crystal & space group & case & method & remark & result \\
\hline
lead zirconium titanium oxide (Pb$_{3}$ZrTi$_{2}$O$_{9}$) & Pmm2, orthorhombic & Tl$_\text{Pb}$, Wyckoff position 2g (0, 0.33, 0.0) & r²SCAN with HSE06 band edges & - & transition level above valence band (+1/-1) 0.70 eV; transition level below conduction band (+1/-1) 2.68 eV \\
AgAs$_{3}$Rb$_{2}$Se$_{6}$ & P2$_{1}$/c, monoclinic & Se$_\text{i}$ & r²SCAN+rVV10 with HSE06 band edges & further charges may be stable & transition level above valence band (0/-2) 1.33 eV; transition level below conduction band (0/-2) 0.81 eV \\
monoclinic O$_{2}$Zr & P2$_{1}$/c, monoclinic & Mg$_\text{Zr}$ & hybrid DFT (HSE06) & the host may rearrange around Mg_Zr(+2); the host may rearrange around Mg_Zr(+1) & transition level above valence band (+2/+1) 0.23 eV; transition level below conduction band (+2/+1) 4.98 eV \\
lithium tantalum oxide (Li$_{8}$Ta$_{2}$O$_{9}$) & P-1, triclinic & Ta$_\text{Li}$, 2i site at (0.29, 0.63, 0.05) & hybrid DFT (HSE06) & further charges may be stable & transition level above valence band (+4/+2) 3.62 eV; transition level below conduction band (+4/+2) 1.94 eV; transition level above valence band (+2/0) 4.61 eV; transition level below conduction band (+2/0) 0.95 eV; transition level above valence band (0/-1) 5.39 eV; transition level below conduction band (0/-1) 0.18 eV \\
Al$_{0.25}$Si$_{0.125}$O$_{0.625}$ glass & - & K$_\text{i}$, site-to-site average & DFT (r2SCAN) & the same calculation in HSE06 failed its lab check; a learned potential made the glass & transition level above valence band (+1/0) 4.37 eV \\
Ba$_{2}$GeSe$_{2}$Te$_{2}$ & P2$_{1}$/m, monoclinic & F$_\text{Te}$, at (0.61, 0.25, 0.91) on a 2e lattice site & hybrid DFT (HSE06) & - & transition level above valence band (+1/-1) 0.86 eV; transition level below conduction band (+1/-1) 0.69 eV \\
ordered Mg$_{0.75}$Zn$_{0.25}$Te & P-43m, cubic & Te$_\text{Zn}$ & r²SCAN+rVV10 with HSE06 band edges & - & transition level above valence band (-1/-2) 1.91 eV; transition level below conduction band (-1/-2) 0.91 eV \\
Cu2InAlTe4 & I-42m & Sn on In's site & DD-RSH-CAM & - & transition level above valence band (+1/0) 0.81 eV; transition level below conduction band (+1/0) 0.66 eV; transition level above valence band (0/-1) 1.16 eV; transition level below conduction band (0/-1) 0.32 eV \\
strontium gallium oxide (Sr$_{3}$Ga$_{2}$O$_{6}$) & I4/mmm, tetragonal & Sr$_\text{Ga}$ & r²SCAN with HSE06 band edges & - & transition level above valence band (0/-1) 0.94 eV; transition level below conduction band (0/-1) 1.91 eV \\
C$_{3}$N$_{6}$Y$_{2}$ & R-3c, rhombohedral & S$_\text{N}$ & hybrid DFT (HSE06) & - & transition level above valence band (+1/-1) 3.20 eV; transition level below conduction band (+1/-1) 2.03 eV; transition level above valence band (-1/-2) 5.03 eV; transition level below conduction band (-1/-2) 0.19 eV \\
potassium lithium aluminum hydride (K$_{2}$LiAlH$_{6}$) & R-3m, rhombohedral & Li$_\text{Al}$, 3a position with (x, y, z) = (0, 0, 0) & r²SCAN with HSE06 band edges & further charges may be stable & transition level above valence band (0/-2) 2.47 eV; transition level below conduction band (0/-2) 1.22 eV \\
half-Heusler CoSbTi & - & Sn$_\text{Sb}$ & r²SCAN with HSE06 band edges & - & transition level above valence band (0/-1) 0.03 eV; transition level below conduction band (0/-1) 1.38 eV \\